First-principles data

* Ta-Nb-Ag compound Ta2NbAg6 (space group R-3m): HSE06 unit-cell volume (hexagonal axes, 27 atoms) 463.8 Å³
* cubic quadruple perovskite SrMn7O12: MACE-MPA-0 (machine-learned potential) unit-cell volume 430.2 Å³, number of atoms in the cell 40, volume per atom 10.75 Å³
* Ga2B2N3As (space group Pmm2): PET-OMat-S (machine-learned potential) unit-cell volume (8 atoms) 99.95 Å³
* A15 Zr3Sn: MACE-MPA-0 (machine-learned potential) unit-cell volume 175.2 Å³, number of formula units Z 2
* barium carbide BaC2 (space group Cmce): r²SCAN unit-cell volume (Z = 4) 277.6 Å³
* ordered Ta0.5Nb0.5N (space group P4/mmm): GGA-PBEsol unit-cell volume (4 atoms) 41.95 Å³
* γ-PdCl2: r2SCAN+rVV10 unit-cell volume (6 atoms) 130.0 Å³, volume per atom 21.67 Å³
* Ta-Nb-Mn compound TaNbMn (space group Imma): r2SCAN+rVV10 unit-cell volume (Z = 4) 192.4 Å³, volume per atom 16.03 Å³